DFT results

r²SCAN+rVV10 run on ErHCl (R-3m, rhombohedral) finished: R(450 nm) = 27 %, R(550 nm) = 33 %, R(633 nm) = 27 %, R(650 nm) = 26 %
r²SCAN run on Hf2TiN (Immm, orthorhombic) finished: R(450 nm) = 46 %, R(550 nm) = 54 %, R(633 nm) = 55 %, R(650 nm) = 54 %
r²SCAN run on Sc2HfRu3 (P4/mmm, tetragonal) finished: R(450 nm) = 41 %, R(550 nm) = 47 %, R(633 nm) = 43 %, R(650 nm) = 41 %
r²SCAN run on La4Ag2N (I4/mmm, tetragonal) finished: R(450 nm) = 45 %, R(550 nm) = 50 %, R(633 nm) = 56 %, R(650 nm) = 56 %
r²SCAN run on ScZrRhIr (F-43m, cubic) finished: R(450 nm) = 34 %, R(550 nm) = 40 %, R(633 nm) = 48 %, R(650 nm) = 51 %
r²SCAN run on Pd5PtCu6 (C2/m, monoclinic) finished: R(450 nm) = 58 %, R(550 nm) = 64 %, R(633 nm) = 67 %, R(650 nm) = 67 %
r²SCAN run on Ti2RuPt (Cmcm) finished: R(450 nm) = 54 %, R(550 nm) = 52 %, R(633 nm) = 54 %, R(650 nm) = 55 %
r²SCAN+rVV10 run on Sr2Ag2BiSb (P-6m2, hexagonal) finished: R(450 nm) = 57 %, R(550 nm) = 56 %, R(633 nm) = 46 %, R(650 nm) = 44 %
r²SCAN run on Hf4NiP (P4/mcc, tetragonal) finished: R(450 nm) = 51 %, R(550 nm) = 52 %, R(633 nm) = 54 %, R(650 nm) = 54 %
r²SCAN run on Zr6O (P-31c) finished: R(450 nm) = 58 %, R(550 nm) = 59 %, R(633 nm) = 58 %, R(650 nm) = 58 %
r²SCAN run on Eu2Sc2Sn2O (I4/mmm, tetragonal) finished: R(450 nm) = 37 %, R(550 nm) = 42 %, R(633 nm) = 41 %, R(650 nm) = 43 %
r²SCAN run on Mg3Rh5B2 (P4/mbm, tetragonal) finished: R(450 nm) = 49 %, R(550 nm) = 50 %, R(633 nm) = 52 %, R(650 nm) = 53 %
r²SCAN run on SrCa3Pd (Amm2, orthorhombic) finished: R(450 nm) = 50 %, R(550 nm) = 65 %, R(633 nm) = 73 %, R(650 nm) = 73 %
r²SCAN run on Ti2Rh9Pd (P4/mmm, tetragonal) finished: R(450 nm) = 68 %, R(550 nm) = 70 %, R(633 nm) = 71 %, R(650 nm) = 70 %
r²SCAN run on BaPt4Sn12 (Im-3, cubic) finished: R(450 nm) = 57 %, R(550 nm) = 56 %, R(633 nm) = 50 %, R(650 nm) = 50 %
r²SCAN run on Sr2IrAuC (P4/mmm, tetragonal) finished: R(450 nm) = 40 %, R(550 nm) = 48 %, R(633 nm) = 49 %, R(650 nm) = 47 %